Simulation summary

crystal & space group & system & theory & remark & result \\
\hline
LiYSSe & R3m, rhombohedral & - & MACE-MPA-0 (machine-learned potential) & - & ΔEf -1.78 eV atom⁻¹ \\
K2ZnPt2O6 & C2/m, monoclinic & - & r²SCAN & - & mean atoms-in-molecules (AIM) charge on K 0.86 e; mean atoms-in-molecules (AIM) charge on Zn 1.32 e; mean atoms-in-molecules (AIM) charge on Pt 1.54 e; mean atoms-in-molecules (AIM) charge on O -1.02 e \\
BaMgZn2Ga2 & P-3m1, trigonal & - & r2SCAN+SOC & - & ΔEf -0.34 eV atom⁻¹ \\
Mg2In2Ga15 & R-3m, rhombohedral & - & r²SCAN & - & first-neighbor distance r(Ga–Ga) 2.58 Å; shortest Mg–Ga distance 2.82 Å; shortest In–Ga distance 2.91 Å \\
Ca4PtAu & C2/c & - & r²SCAN & - & N(EF) with SOC 0.57 per eV per atom \\
Zn3BeSe4 & P-43m, cubic & Zn vacancy defect & HSE06 & further charges may be stable & (2+/0) level's depth below the conduction band minimum 2.71 eV; (0/-) level relative to the valence band maximum 0.74 eV; (0/-) level's depth below the conduction band minimum 2.25 eV; (-/2-) level relative to the valence band maximum 0.89 eV; (-/2-) level's depth below the conduction band minimum 2.09 eV \\
Hf6Nb2MoIn3 & Cmmm, orthorhombic & - & HSE06 & - & ΔEf -0.20 eV atom⁻¹ \\
amorphous silicon-oxygen (33.3 at.% Si and 66.7 at.% O) & - & electrons trapped by the film itself, site average & r²SCAN & the same calculation in HSE06 failed its lab check; a learned potential made the glass & (0/-) level relative to the valence band maximum 6.68 eV; (-/2-) level relative to the valence band maximum 5.88 eV; (0/2-) level relative to the valence band maximum 6.28 eV \\
MgZrN2 & R-3m, rhombohedral & - & r²SCAN & - & B/G ratio 1.42; P-wave velocity VP 8.42 km s⁻¹; sound velocity vT (shear mode) 5.07 km s⁻¹; mean sound speed 5.61 km s⁻¹; Debye temperature 741 K; minimum lattice contribution to the thermal conductivity 2.0 W/m·K \\
TiNiPtZn & I-4m2, tetragonal & - & r²SCAN & - & single-crystal elastic constant C11 224 GPa; single-crystal elastic constant C12 184 GPa; single-crystal elastic constant C13 162 GPa; single-crystal elastic constant C33 289 GPa; single-crystal elastic constant C44 97.5 GPa; single-crystal elastic constant C66 133 GPa \\
Fe3Al2Si3 & P-1, triclinic & In replacing Si, 2i Wyckoff site with reduced coordinates (0.46, 0.59, 0.65) & r2SCAN with HSE06 band edges & further charges may be stable & (-/2-) level relative to the valence band maximum 0.61 eV; (-/2-) level's depth below the conduction band minimum 0.39 eV \\
LiLa2PdO6 & P21/c, monoclinic & - & HSE06 & - & largest unsigned sphere-projected magnetic moment among palladium sites 0.32 μB; largest unsigned sphere-projected magnetic moment among oxygen sites 0.12 μB \\